Simulation summary

Compound, Space group, Case, Functional, Remark, Thermoelectric power (TEP) at 300 K with doping of 1e+18 per cubic centimetre [μV/K], Thermoelectric power (TEP) at 300 K with doping of 1e+19 per cubic centimetre [μV/K], Thermoelectric power (TEP) at 300 K with doping of 1e+20 per cubic centimetre [μV/K], Thermoelectric power (TEP) at 300 K with doping of 1e+21 per cubic centimetre [μV/K]
orthorhombic La3BiO7, #63, positive charge carriers (holes), r2SCAN + spin-orbit coupling, -, 637, 439, 246, 92
NaInW2O8, P2/c, holes, HSE06 + spin-orbit coupling, -, 707, 509, 311, 119
D024 ZrPt3, #194, mobile electrons, HSE06 + spin-orbit coupling, -, -2, -2, -3, -1
monoclinic CuTe2Br, #14, positive charge carriers (holes), r2SCAN + spin-orbit coupling, "The undoped crystal's own electrons and holes change the coefficient by 10 μV/K or more up to 10¹⁸ per cm³ at 600 K and up to 10²⁰ at 900 K, and the second set's often at heavier doping and lower temperature too. Those values, of which some even have their sign reversed, hang on the gap, and on giving electrons and holes the same relaxation time. r2SCAN usually makes a gap too narrow. HSE06 gives these bands a gap of 1.25 eV", 671, 473, 278, 102
YAB (YAl3(BO3)4), #155, mobile electrons, HSE06 + spin-orbit coupling, -, -704, -506, -309, -122
tetragonal Ba3Lu2O6, #139, mobile electrons, r2SCAN + spin-orbit coupling, -, -545, -347, -151, -21
cubic ordered Mg0.75Zn0.25Se, #215, positive charge carriers (holes), r2SCAN + spin-orbit coupling, -, 578, 381, 196, 69
MgSiP2, Pna21, electrons, HSE06 + spin-orbit coupling, -, -585, -389, -212, -71